DFT results

When Be4TeSe3 in P-43m (temperature: 300, grain: 20) is calculated with Boltzmann equation in r²SCAN+rVV10, the BTE-calculated mean phonon thermal conductivity κph at 300 K using the r²SCAN functional is 49.63 W/(m K), the smallest eigenvalue of the κL tensor at 300 K (r2SCAN-BTE) is 49.63 W/(m K), the max/min LTC anisotropy at 300 K (DFT-r2SCAN + BTE) is 1.00, the mean phonon Γ/ω at 300 K (r2SCAN BTE) is 0.26 %, the relative coherence contribution to the lattice thermal conductivity at 300 K (BTE, r2SCAN) is 0.40 % and the orientationally averaged lattice contribution to the thermal conductivity for a crystallite size of 20 nm at 300 K (vdW-corrected r2SCAN) is 7.6 W/(m K).

When Sc2Pt3Sn in P-3m1, #164 is calculated with r2SCAN, the reflectivity (450 nm) is 33 %, the reflectivity (550 nm) is 48 %, the reflectivity (633 nm) is 57 % and the reflectivity (650 nm) is 59 %.